r2SCAN+rVV10 gives KSn(OH)3 (R3) a total magnetic moment per atom of 0.00 Bohr magnetons per atom.
r2SCAN predicts that Fe3GaH (Pm-3m) has a total magnetic moment per atom of 1.50 Bohr magnetons per atom.